Calculated properties

1. Tl4PoSe4 (C2/m): r2SCAN+rVV10 electron DOS mass m_de 0.54 m_e, conduction band effective density of states N_c at 300 K 9.9e+18 per cm³, energy distance from the lowest conduction band to the next 0.71 eV, hole effective mass 0.36 m_e, m_dh* 0.35 m_e, valence-band effective DOS at 300 K 5.1e+18 per cm³
2. copper ditelluride (No. 12): r2SCAN+rVV10 shear modulus 25 GPa, elastic modulus (E) 65 GPa
3. Ac2BiIrO8 (No. 2): r2SCAN main component V_zz of the EFG tensor at Bi 48.6 ×10²¹ V/m², Bi quadrupolar asymmetry parameter η_Q 0.65, abs(C_Q) for Bi 496 MHz, highest-frequency Bi NQR line 79.7 MHz, main component V_zz of the EFG tensor at Ac 19.2 ×10²¹ V/m², Ac quadrupolar asymmetry parameter η_Q 0.59
4. F6PdTi (No. 148), 300 K: r2SCAN cubic anharmonic force as a percentage of the harmonic force at classical thermal displacements 21, 4ph percentage of the scattering rate of heat-carrying modes 18, wave-like tunneling share of κ_L in percent 6